Calculated properties

r2SCAN+rVV10 gives the magnesium tin sulfide MgSn2S4 (Fd-3m, cubic) a formation enthalpy of -0.70 eV/atom.
WC predicts that the barium calcium zinc arsenide BaCaZnAs2 (Cmc2_1, orthorhombic) (remark: doubtful: it includes the strain energy of another functional's geometry) has a formation enthalpy of -1.00 eV/atom.
r²SCAN gives CsLa(NH2)4 (Cc) a formation enthalpy of -0.58 eV/atom.
optB86b-vdW predicts that δ-molybdenum mononitride (P6_3mc, hexagonal) has a formation enthalpy of -0.61 eV/atom. In the lab, MoN (phase not stated) shows a formation enthalpy of -17 kcal/mol.